DFT results

1. La2Cr2CSi2 (space group I4/mmm, No. 139): GGA-PBEsol unit cell volume (Z = 2) 249.1 Å³, volume per atom 17.79 Å³
2. CaTiO3 (space group R3c, No. 161): r²SCAN cell volume V (hexagonal axes, 30 atoms) 340.2 Å³, volume per atom 11.34 Å³
3. MgScCH (space group P4/mmm, No. 123): GGA-PBEsol conventional cell volume (4 atoms) 45.83 Å³
4. RaAg2Cl6 (space group Immm, No. 71): GGA-PBEsol cell volume V 473.7 Å³, number of formula units Z 2
5. Pb2CdZnBr8 (space group I-4, No. 82): r²SCAN+rVV10 cell volume 726.2 Å³, number of formula units Z 2, volume per atom 30.26 Å³
6. Li2BaS2 (space group I4/mmm, No. 139): r²SCAN0 unit cell volume (10 atoms) 201.1 Å³
7. EuRhIn2 (space group Cmcm, No. 63): r²SCAN unit cell volume 365.9 Å³, number of formula units Z 4
8. PbTh2ON (space group I-4m2, No. 119): r²SCAN conventional cell volume (Z = 2) 221.9 Å³